DFT results

Q: What does r²SCAN with HSE06 band edges give for MoSr/amorphous ZrO2 (remark: a learned potential made the glass; doubtful)?
A: The p-type Schottky barrier is 4.307 eV.

Task: estimate the r²SCAN with HSE06 band edges result for Tl/amorphous SiO2 (remark: a learned potential made the glass; doubtful).
Answer: p-type Schottky barrier 5.637 eV

Q: What does r²SCAN with HSE06 band edges give for crystalline CuRu/amorphous Al2O3, interfacial oxygen 2 nm⁻² (remark: a learned potential made the glass; doubtful)?
A: The p-type Schottky barrier is 3.315 eV.